{"compound": "Mn3NiAs4", "space_group": "P2/m, no. 10", "method": "r2SCAN", "density ρ [g cm⁻³]": 6.71}
{"compound": "Sr2GdRuO6", "space_group": "P21/c", "method": "r2SCAN", "density ρ [g cm⁻³]": 6.30, "formation energy with respect to competing phases [meV per atom]": -15, "atomisation energy per atom [eV/atom]": 5.77}
{"compound": "Zn4SeS3", "space_group": "I-42m, no. 121", "method": "r2SCAN+rVV10", "density ρ [g cm⁻³]": 4.52, "formation energy with respect to competing phases [meV per atom]": 5, "atomisation energy per atom [eV/atom]": 3.26}
{"compound": "Ni7Li4Cu", "space_group": "Pm, no. 6", "method": "r2SCAN", "density ρ [g cm⁻³]": 6.256, "average nearest-neighbour interatomic distance [Å]": 2.411, "length of lattice vector a [Å]": 7.265, "unit-cell parameter b [Å]": 2.451, "cell length c [Å]": 7.486, "angle β between the conventional lattice vectors a and c [degrees]": 90.92}
{"compound": "double perovskite La2MgGeO6", "method": "r2SCAN", "density ρ [g cm⁻³]": 6.66, "formation energy with respect to competing phases [meV per atom]": -22, "atomisation energy per atom [eV/atom]": 6.17}
{"compound": "InGa3", "space_group": "Cmcm, no. 63", "method": "r2SCAN", "density ρ [g cm⁻³]": 6.60}
{"compound": "LiMgTi2VC2O3", "space_group": "R3m, no. 160", "method": "r2SCAN", "density ρ [g cm⁻³]": 4.40, "formation energy with respect to competing phases [meV per atom]": 48, "atomisation energy per atom [eV/atom]": 6.14, "DOS at the Fermi level [per eV per atom]": 0.15}
{"compound": "amorphous ZnO-In2O3-SiO2 (molar ratio 61.4:20.5:18.1)", "method": "r2SCAN+rVV10", "remark": "a learned potential made the glass", "density ρ [g cm⁻³]": 5.588, "Young's modulus (Y) [GPa]": 94.445, "mean cation coordination number": 4.649, "avg. bond length [Å]": 2.010, "formation energy per atom (E_form) [eV/atom]": -1.910}
{"compound": "CaLaSi4", "space_group": "I-4m2, no. 119", "method": "r2SCAN", "density ρ [g cm⁻³]": 3.77, "formation energy with respect to competing phases [meV per atom]": -1, "atomisation energy per atom [eV/atom]": 4.68, "DOS at the Fermi level [per eV per atom]": 0.31}
{"compound": "Ti2Au3C", "space_group": "P63/mmc, no. 194", "method": "r2SCAN", "density ρ [g cm⁻³]": 12.68, "atomisation energy per atom [eV/atom]": 5.09, "DOS at the Fermi level [per eV per atom]": 0.461}
{"compound": "BaZn2GeAs", "space_group": "I4mm, no. 107", "method": "PBEsol", "density ρ [g cm⁻³]": 6.411, "average nearest-neighbour interatomic distance [Å]": 2.719, "length of lattice vector a [Å]": 4.275, "cell length c [Å]": 11.78, "mean distance d_avg of the 5 nearest atoms from the As site [Å]": 2.703}
{"compound": "amorphous HfO2-SiO2-ZrO2 (17 mol% SiO2 and 8 mol% ZrO2, balance HfO2)", "method": "r2SCAN+rVV10", "remark": "a learned potential made the glass", "density ρ [g cm⁻³]": 7.942, "Young's modulus (Y) [GPa]": 131.331, "mean cation coordination number": 6.040, "avg. bond length [Å]": 2.054, "formation energy per atom (E_form) [eV/atom]": -3.582}
{"compound": "Ba5In2I2", "space_group": "Cmce", "method": "r2SCAN+rVV10", "density ρ [g cm⁻³]": 4.94, "formation energy with respect to competing phases [meV per atom]": -14, "atomisation energy per atom [eV/atom]": 3.15}
{"compound": "amorphous Si0.75Ba0.25O0.65N0.73", "method": "r2SCAN+rVV10", "remark": "a learned potential made the glass", "density ρ [g cm⁻³]": 3.612, "Young's modulus (Y) [GPa]": 92.720, "mean cation coordination number": 4.742, "avg. bond length [Å]": 2.129, "formation energy per atom (E_form) [eV/atom]": -2.025}
{"compound": "Ca2TiO4", "space_group": "Fd-3m, no. 227", "method": "r2SCAN", "density ρ [g cm⁻³]": 3.40, "formation energy with respect to competing phases [meV per atom]": 88, "atomisation energy per atom [eV/atom]": 6.19}
{"compound": "amorphous Ta2O5-Nb2O5-Bi2O3 (molar ratio 56:30:14)", "method": "r2SCAN+rVV10", "remark": "a learned potential made the glass", "density ρ [g cm⁻³]": 6.693, "Young's modulus (Y) [GPa]": 74.4, "mean cation coordination number": 5.69, "avg. bond length [Å]": 2.010, "formation energy per atom (E_form) [eV/atom]": -2.80}
{"compound": "Cu2O3", "space_group": "Fdd2, no. 43", "method": "r2SCAN", "density ρ [g cm⁻³]": 5.929, "average nearest-neighbour interatomic distance [Å]": 1.823, "length of lattice vector a [Å]": 9.617, "unit-cell parameter b [Å]": 11.96, "cell length c [Å]": 3.412, "mean Cu–neighbor distance (4 nearest neighbors) [Å]": 1.853}
{"compound": "amorphous Se83Sb17", "method": "r2SCAN+rVV10", "density ρ [g cm⁻³]": 4.707, "avg. bond length [Å]": 2.502}
{"compound": "amorphous S79P13Sb8", "method": "r2SCAN+rVV10", "remark": "a learned potential made the glass", "density ρ [g cm⁻³]": 2.385, "Young's modulus (Y) [GPa]": 11.227, "avg. bond length [Å]": 2.187, "formation energy per atom (E_form) [eV/atom]": -0.090}
{"compound": "SnC", "space_group": "P3m1, no. 156", "method": "HSE06", "density ρ [g cm⁻³]": 6.833, "average nearest-neighbour interatomic distance [Å]": 2.176, "length of lattice vector a [Å]": 3.555, "cell length c [Å]": 40.65, "mean distance d_avg of the 4 nearest atoms from the Sn site [Å]": 2.177}
{"compound": "Zr6SiTe2", "space_group": "P-62m, no. 189", "method": "r2SCAN", "density ρ [g cm⁻³]": 7.11}
{"compound": "ZnGaN2", "space_group": "R-3m, no. 166", "method": "r2SCAN", "density ρ [g cm⁻³]": 5.81, "formation energy with respect to competing phases [meV per atom]": 107, "atomisation energy per atom [eV/atom]": 3.71, "DOS at the Fermi level [per eV per atom]": 0.05}
{"compound": "amorphous Hf54Si28Al13Zr5 oxide", "method": "r2SCAN+rVV10", "remark": "a learned potential made the glass", "density ρ [g cm⁻³]": 6.343, "Young's modulus (Y) [GPa]": 111.094, "mean cation coordination number": 5.351, "avg. bond length [Å]": 1.969, "formation energy per atom (E_form) [eV/atom]": -3.410}
{"compound": "La31SnO32Se8S16", "space_group": "Cmm2, no. 35", "method": "r2SCAN", "density ρ [g cm⁻³]": 5.61, "formation energy with respect to competing phases [meV per atom]": 20, "atomisation energy per atom [eV/atom]": 6.29}
{"compound": "amorphous Al2O3-Li2O-SiO2 (molar ratio 41:29.9:29.1)", "method": "r2SCAN+rVV10", "remark": "a learned potential made the glass", "density ρ [g cm⁻³]": 2.602, "Young's modulus (Y) [GPa]": 100.288, "mean cation coordination number": 4.047, "avg. bond length [Å]": 1.827, "formation energy per atom (E_form) [eV/atom]": -2.964}
{"compound": "eta-UO3", "method": "r2SCAN", "density ρ [g cm⁻³]": 8.80, "formation energy with respect to competing phases [meV per atom]": 17, "atomisation energy per atom [eV/atom]": 6.71, "observed": "density = 8.85 g/cm³ (η, X-ray)"}
{"compound": "NdGaO3", "space_group": "Pnma", "method": "r2SCAN", "density ρ [g cm⁻³]": 7.49, "formation energy with respect to competing phases [meV per atom]": 0, "observed": "density = 7.57 g/cm³ (orthorhombic, single crystal)"}
{"compound": "GeRuSiO6", "space_group": "P21", "method": "r2SCAN", "density ρ [g cm⁻³]": 4.98, "formation energy with respect to competing phases [meV per atom]": 69, "atomisation energy per atom [eV/atom]": 5.49}
{"compound": "TiTeSe2O8", "space_group": "Ibca, no. 73", "method": "r2SCAN+rVV10", "density ρ [g cm⁻³]": 4.79, "formation energy with respect to competing phases [meV per atom]": 53, "atomisation energy per atom [eV/atom]": 4.45}
{"compound": "amorphous Hf58Ta30Si12 oxide", "method": "r2SCAN+rVV10", "remark": "a learned potential made the glass", "density ρ [g cm⁻³]": 7.92}
{"compound": "amorphous La2O3-Nb2O5 (molar ratio 60:40)", "method": "r2SCAN+rVV10", "remark": "a learned potential made the glass", "density ρ [g cm⁻³]": 5.620, "Young's modulus (Y) [GPa]": 72.5, "mean cation coordination number": 6.49, "avg. bond length [Å]": 2.309, "formation energy per atom (E_form) [eV/atom]": -3.44}
{"compound": "amorphous La2O3/Al2O3-doped Y2O3 (8 mol% La2O3 and 6 mol% Al2O3)", "method": "r2SCAN+rVV10", "remark": "a learned potential made the glass", "density ρ [g cm⁻³]": 5.17}